Computed values

compound  space group  system  theory  remark  result  observed
CuIn5Te8  P-4, no. 81  -  r2SCAN+rVV10 with the gap of HSE06, with independent particles  -  largest principal refractive index in the long-wavelength limit 3.16; oscillator energy in the single-oscillator model of refractive index dispersion 3.1 eV  -
Bi2CdO4  I41/amd  -  r2SCAN shifted to the HSE06 gap  -  refractive index in the long-wavelength limit 2.15; electronic dielectric constant 4.61; refractive index at 589 nm 2.23; zero-frequency electronic birefringence Δn(0) 0.021; double refraction for 589 nm light 0.026; constringence 20  -
La2Ru2Zn3  C2/m, no. 12  -  r2SCAN  -  Fermi-level density of states 0.55 per eV per atom  -
ordered Ga0.75Al0.25N  P-43m, no. 215  at T = 600 K  r2SCAN  -  50% quantile of the κ_L-weighted phonon frequency distribution 118 1/cm; 90% quantile of the κ_L-weighted phonon frequency distribution 185 1/cm  -
Yb2NiRuO6  C2/m, no. 12  -  HSE06  -  calculated energy band gap 1.6 eV  -
CaVSi2O6  C2/c, no. 15  at T = 300 K  r2SCAN+U  -  phonon frequency below which 50% of the heat is carried for a grain size of 100 nm 126 1/cm; phonon frequency below which 90% of the heat is carried for a grain size of 100 nm 315 1/cm  -
NbTe5  Cmcm, no. 63  nonmagnetic calculation  r2SCAN+rVV10  -  ΔE_f -0.3 eV per atom  -
Ba2CoSi2O7  P-421m, no. 113  -  r2SCAN+U  -  average spin moment per Co atom including induced moments 3 Bohr magnetons  -
NiPd2Te2  Ibam  -  r2SCAN  -  clean-limit coherence length (r2SCAN) 3015 nm; r2SCAN London penetration depth λ_L in the clean limit 64 nm; electron–phonon coupling constant times mean square phonon energy 64 meV²; logarithmic moment ω_log of the Eliashberg spectral function at the r2SCAN level 9.8 meV  -
alpha-calcium fluoride  -  -  r2SCANh  -  TO phonon wavenumber at the Brillouin zone centre 265 1/cm  zone-centre TO phonon = 257 cm⁻¹ (infrared-active mode)
(001) KAu2Tl surface  Pmma, no. 51  -  r2SCAN  -  surface formation energy 0.2 J/m^2  -
ZrTiCuGa  F-43m, no. 216  -  r2SCAN  -  ΔE_f -0.3 eV per atom  -
Ga–Ge–Se glass (25 at.% Ga, 40 at.% Ge and 35 at.% Se)  -  -  r2SCAN+rVV10  a learned potential made the glass  density (d) 5.034 g cm⁻³; E-modulus 60.351 GPa; mean number of nearest neighbours 3.547; average nearest-neighbor bond length 2.470 Å; formation energy per atom -0.221 eV per atom  -
SrY12Co6  Im-3  -  r2SCAN + SOC  -  Y orbital magnetic moment (spin quantization axis along a) -0.004 Bohr magnetons; Co orbital magnetic moment (spin quantization axis along a) 0.041 Bohr magnetons  -
tetragonal AlInAs2(112) [zincblende (110)]/tetragonal AlInP2(100) [zincblende (110)] heterointerface, coincidence cell 3  -  -  HSE06  not checked against measurements  valence band lineup (AlInAs2 measured from AlInP2) 0.52 eV; conduction band lineup (AlInAs2 measured from AlInP2) -0.25 eV  -
wurtzite-stannite copper cadmium germanium sulfide  Pmn21, no. 31  hydrogen interstitial (H_i)  the study of a defect (r2SCAN, against HSE06's band edges)  -  energy of formation of the defect with the Fermi energy at the gap centre, in the growth limit that favours it 1.70 eV  -
HfIr2Si2  P4/nmm, no. 129  -  r2SCAN  -  imaginary part of the interband dielectric function at 3 eV 17; imaginary part of the interband dielectric function at 5 eV 9.7  -
Pt4AgTiCu4  Pmmm  -4.5% biaxial strain in the (100) plane  CHGNet 0.3.0 (machine-learned potential)  -  lowest zone-center optical phonon frequency (negative if imaginary) 27.25 1/cm  -
Cd2SnMgO4  Imm2, no. 44  -  MACE-MPA-0 (machine-learned potential)  -  ΔE_f -1.4 eV per atom  -
In2AlGaN3Sb  Cm, no. 8  -  PBEsol  without LO-TO splitting  highest optical phonon frequency at Γ 773 1/cm  -
Mo3Te2Se2S2  P3m1  electrons  HSE06 + SOC  -  S (600 K, doping 1e+18 cm⁻³) 15 μV K⁻¹; S (600 K, doping 1e+19 cm⁻³) 15 μV K⁻¹; S (600 K, doping 1e+20 cm⁻³) 9 μV K⁻¹; S (600 K, doping 1e+21 cm⁻³) -19 μV K⁻¹  -
CrI2Cl  C2/m  -  r2SCAN+U+rVV10  -  Curie transition temperature 38 K; magnetic transition temperature from mean-field theory (MFT) 103 K; T_CW 103 K; magnon band width 29 meV  -
ordered IrIn0.5Al0.5  P4/mmm, no. 123  -  r2SCAN  -  lightness in the CIE L*a*b* color space 72; CIELAB a* 3; b* 5; chroma (C*_ab) 6  -
Rh5Ni3  Cmmm, no. 65  -  PBEsol  -  volume per atom 12 Å^3/atom  -